{"formula": "MgMn5SSe5", "sg": "Cm", "xc": "PBEsol+SOC", "remark": "not the ground state", "magnetic moment per formula unit [μB]": 24.06}